With r2SCAN+rVV10, we obtain for CuThI (P-3m1) a shortest Cu–Cu bond length of 2.44 Å, a minimum Cu–Th interatomic distance of 2.97 Å and a minimum Th–I interatomic distance of 3.35 Å. With r²SCAN, we obtain for Ca8AuZn2 (Cm) a minimum Ca–Zn interatomic distance of 3.02 Å and a minimum Ca–Au interatomic distance of 3.07 Å.